At the r2SCAN meta-GGA level, triclinic Ba2B10O17 (P-1, triclinic) shows a strongest IR peak position of 1375 cm^-1, an intensity of the strongest infrared line of 2916 km/mol, a total IR intensity of 27597 km/mol and a frequency of the highest polar LO mode of 1493 cm^-1.
According to r2SCAN meta-GGA, monoclinic KNa3Rh2O6 (C2/m, monoclinic) has a cell volume per atom of 12 Å³ per atom.
According to r2SCAN+U, monoclinic InWO2 (C2/m, monoclinic) has a ⟨ωph⟩ of 267 cm^-1, a Debye temperature from the mean phonon frequency of 513 K, a largest gap in the phonon spectrum of 46 cm^-1, a ZPE of 49.7 meV/atom and a cV(298 K) of 0.254 J/g·K.
At the r2SCAN meta-GGA level, Ca7SnGe2N2 (Cmmm) shows a calculated bandgap energy of 0.0 eV.
According to r2SCAN meta-GGA, La6Au2C (P21/c) has a nearest-neighbour bond length d(La–C) of 2.59 angstrom and a nearest-neighbour bond length d(La–Au) of 3.06 angstrom.
At the r2SCAN shifted to the HSE06 gap level, tetragonal CmFeAsO (P4/nmm, tetragonal) shows an ordinary-ray index of refraction at a wavelength of 589 nm of 4.87 and a refractive index for 589 nm light polarised parallel to the c-axis of 3.38.
At the r2SCAN meta-GGA level, a nickel-for-palladium substitution (NiPd) in rhombohedral BaPdAg2Ga4 (R-3m, rhombohedral) (1 of 4 replaced) shows a density of states within about 0.4 eV of the Fermi energy of 0.383 states/eV per atom.
According to HSE06 + spin-orbit coupling, p-type carriers in monoclinic CaY2Te4 (P2/m, monoclinic) has a S at carrier concentration 1e+18 cm⁻³ and T = 900 K of 518 μV K⁻¹, a S at carrier concentration 1e+19 cm⁻³ and T = 900 K of 381 μV K⁻¹, a S at carrier concentration 1e+20 cm⁻³ and T = 900 K of 204 μV K⁻¹ and a S at carrier concentration 1e+21 cm⁻³ and T = 900 K of 67 μV K⁻¹.
At the r2SCAN meta-GGA level, trigonal Ca4Pd2Ag3 (P-3m1, trigonal) shows a bare conduction-electron plasma energy Ep of 4.26 eV, an unscreened plasma energy (minimum over polarisation directions) of 4.13 eV, a ħω of the lowest plasmon of 9.83 eV, a plasmonic figure of merit −ε′/ε″ at 633 nm of 1.1, a solar absorptance of an opaque sample of 32 % and a luminous transmittance of a 10 nm thick film of 45 %.
At the r2SCAN meta-GGA level, tetragonal Sc2Fe5GeB2 (P4/mbm, tetragonal) shows a per-atom electron population of the occupied Sc(3d) states of 2.0, a scandium 3d band centre (filled states only, Fermi level at zero) of -2.44 eV, a per-atom electron population of the occupied Fe(3d) states of 6.8, an iron 3d band centre (filled states only, Fermi level at zero) of -2.55 eV, a per-atom electron population of the occupied Ge(4s) states of 1.4 and a germanium 4s band centre (filled states only, Fermi level at zero) of -9.59 eV.
According to r2SCAN+rVV10, triclinic C10H16N2O7 (P1, triclinic) has an energy above hull (E_hull) of 149 meV/atom, a cohesive energy per atom of 4.66 eV/atom and a ρ_calc of 1.49 g/cm³.
According to r2SCAN meta-GGA, Li4RhNbO6 (C2) has an energy above hull (E_hull) of 14 meV/atom, a cohesive energy per atom of 5.15 eV/atom and a ρ_calc of 4.88 g/cm³.
At the r2SCAN meta-GGA level, hexagonal TaCrSi (P-62m, hexagonal) shows a Ta 5d partial density of states at the Fermi level per eV per Ta atom of 0.19, a Cr 3d partial density of states at the Fermi level per eV per Cr atom of 1.05 and a Si 3p partial density of states at the Fermi level per eV per Si atom of 0.069.
At the r2SCAN + spin-orbit coupling level, p-type carriers in orthorhombic SrMgO2 (Pnma, orthorhombic) shows a S at carrier concentration 1e+18 cm⁻³ and T = 300 K of 727 μV K⁻¹, a S at carrier concentration 1e+19 cm⁻³ and T = 300 K of 529 μV K⁻¹, a S at carrier concentration 1e+20 cm⁻³ and T = 300 K of 332 μV K⁻¹ and a S at carrier concentration 1e+21 cm⁻³ and T = 300 K of 140 μV K⁻¹.
According to r2SCAN meta-GGA, cubic AuAlCr4S8 (F-43m, cubic) has a vibrational Helmholtz energy A_vib at 50 K of 46 meV/atom, a vibrational Helmholtz energy A_vib at 100 K of 44 meV/atom, a vibrational Helmholtz energy A_vib at 200 K of 32 meV/atom, a vibrational Helmholtz energy A_vib at 298 K of 11 meV/atom, a vibrational Helmholtz energy A_vib at 600 K of -95 meV/atom and a vibrational Helmholtz energy A_vib at 1000 K of -294 meV/atom.
At the PET-OMAD-S (machine-learned potential) level, t-zirconium(IV) oxide shows a lattice thermal conductivity at 300 K, averaged over x, y and z of 5.596 W/(m·K), a κph(300 K) perpendicular to the c axis of 6.162 W/(m·K), a c-axis component of the lattice thermal conductivity tensor at 300 K of 4.463 W/(m·K) and an isotropic average of the lattice thermal conductivity tensor at 300 K in the absence of isotopic disorder of 5.619 W/(m·K). Experiment gives it a thermal conductivity of 3 W/(m K) (tetragonal (Y-TZP), ceramic, yttria-stabilised) and a thermal conductivity of 2.3 W/(m K) (TZP ceramic).